Calculated properties

Within DFT (r2SCAN), YSc5Cu6 (space group Immm) is found to have a perceptual lightness L* of 70, an a* of 2, a b* coordinate in CIELAB colour space of 14 and a chroma (C*ab) of 14.
Within DFT (r2SCAN), Sc4Rh2PdCu (space group R-3m) is found to have a perceptual lightness L* of 73, an a* of 4, a b* coordinate in CIELAB colour space of 19 and a chroma (C*ab) of 19.